Simulation summary

r²SCAN run on Y5Rh4Sn intermetallic in P4/mmm, #123 finished: σ_abs/V for a small spherical nanoparticle in water at λ = 400–700 nm = 20 μm²/μm³, σ_abs/V for a small spherical nanoparticle in water at λ = 700–1350 nm = 5.9 μm²/μm³
r²SCAN with HSE06 band edges run on ordered BeGeAs0.5P1.5 in C2, #5, germanium-site vacancy (remark: further charges may be stable) finished: emission FWHM at 300 K for electron capture in charge state +1 = 0.36 eV
r²SCAN run on SrCaLa2Rh intermetallic in P4/mmm, #123 finished: Vzz at the Sr nucleus = -0.90 ×10²¹ V/m², ηQ(Sr) = 0.00, magnitude of the Sr quadrupole coupling constant = 6.62 MHz, highest ν_NQR(Sr) = 1.10 MHz, Vzz at the Ca nucleus = -5.89 ×10²¹ V/m², ηQ(Ca) = 0.00
r²SCAN run on Sc2AuGa2 intermetallic in P4/mbm, #127, (100) surface, terminated by half a plane of Au, with Ga beneath finished: E_vac − EF = 4.21 eV
r²SCAN run on cadmium magnesium zinc oxide (Cd2Mg3ZnO6) in P1, #1 finished: static dielectric constant = 7.5
r²SCAN run on Ag3ZnIn intermetallic in P-1, #2 finished: mean atomic volume = 17.6 Å³/atom
PBEsol+DMFT run on rock-salt VC in Fm-3m, +2.25% shear strain between [110] and [001] finished: maximum long-time d-shell magnetic moment in the paramagnetic phase = 0.111 μ_B, largest instantaneous d-shell moment m_inst = 1.719 μ_B, quasiparticle mass renormalisation = 1.176
HSE run on LaCuTeS in P21/c, #14, (11-1) surface, Te-terminated, with Cu beneath, from the bulk band edges finished: surface IP = 5.10 eV